When MgCdTeSe in R3m is calculated with r2SCAN + spin-orbit coupling, the intrinsic σ/τ along the a axis at 900 K is 0.0015 ×10¹⁸ per Ω m s and the σ$_{cc}$/τ at zero doping and T = 900 K is 0.0011 ×10¹⁸ per Ω m s.
When Sr$_2$ZnBiP in P2$_1$/m is calculated with r2SCAN + spin-orbit coupling (remark: The undoped crystal's own electrons and holes change the coefficient by 10 μV/K or more up to 10¹⁸ per cm³ at 600 K and up to 10¹⁹ at 900 K, and the second set's often at heavier doping and lower temperature too. Those values hang on the gap, and on giving electrons and holes the same relaxation time. r2SCAN usually makes a gap too narrow), the lowest principal conductivity over scattering time at 300 K without doping is 0.00014 ×10¹⁸ per Ω m s, the lowest principal conductivity over scattering time at 600 K without doping is 0.033 ×10¹⁸ per Ω m s and the lowest principal conductivity over scattering time at 900 K without doping is 0.24 ×10¹⁸ per Ω m s.